First-principles data

r2SCAN meta-GGA predicts that hexagonal Sr-Pt-Au compound SrPt2Au3 [P6/mmm] has an incompressibility of 129 GPa.